DFT results

HgGaAlO₄ (#74)
functional: DFT-r2SCAN
magnetic moment per formula unit: 0.00 μB

CuSb₂Te (#166)
functional: r²SCAN+D4
magnetic moment: 0.00 μB/formula unit

CrTiCN (R3m)
functional: DFT (LDA)
remark: another spin order may be lower
magnetic moment: 0.75 μB per formula unit

YCu₂O₄ (#15)
functional: DFT-r2SCAN
total spin moment per formula unit: 0.00 μB

Rb₂FeF₄ (#139)
functional: DFT-HSE06
magnetic moment: 0.00 μB per formula unit

Na3MnO4 (I-42m)
functional: TM
remark: another spin order may be lower
total magnetic moment per formula unit: 2.0 μB

Bi₂ThO₄Cl₂ (#139)
functional: DFT-r2SCAN
magnetic moment: 0.00 μB/formula unit

Tl₂BaO₂ (#166)
functional: DFT-r2SCAN
net magnetic moment: 0.00 μB per formula unit

TaV (#65)
functional: r²SCAN+rVV10
magnetic moment: 0.00 μB/formula unit

TiAg₃ (#139)
functional: LAK
remark: another spin order may be lower
total spin moment per formula unit: 0.92 μB

trirutile MnSb₂O₆
functional: r²SCAN+U
magnetic moment: 0.00 μB/formula unit

Mg₂Ge₂As₃P (#5)
functional: DFT-r2SCAN
total magnetic moment per formula unit: 0.00 μB

Li₃S₂ (#164)
functional: DFT-r2SCAN
magnetic moment: 0.00 μB/formula unit

Ge2TeSe (P63mc)
functional: r²SCAN+rVV10
total spin moment per formula unit: 0.00 μB

KCuNiO₃ (#15)
functional: DFT-r2SCAN
net magnetic moment: 0.00 μB per formula unit

LiHf2Mn3P3 (Amm2)
functional: DFT-PBEsol
total magnetic moment: 1.69 μB/formula unit

CsCd₄AsS₃ (#156)
functional: r²SCAN+rVV10
total spin moment per formula unit: 0.00 μB

Mg₃MnO₄ (#166)
functional: r²SCAN+U
magnetic moment: 0.00 μB/formula unit

HgZnTi₂O₆ (#146)
functional: DFT-r2SCAN
net moment: 0.00 μB/formula unit

SmAu₂Ge₂ (#139)
functional: WC
remark: other calculations of this phase find no net moment
total spin moment: 5.74 μB per formula unit

Cs₂Pd₃Se₄ (#69)
functional: DFT-r2SCAN
magnetic moment per formula unit: 0.00 μB

Sr₂CuCoO₅ (#107)
functional: DFT-r2SCAN
remark: the magnetic order is undecided
total magnetic moment: 2.00 μB/formula unit

skutterudite BaFe₄Sb₁₂
functional: RPBE
remark: other calculations of this phase find no net moment
magnetic moment: 1.89 μB/formula unit

FeCo2Ni (P4/mmm)
functional: LAK
net moment per formula unit: 7.15 μB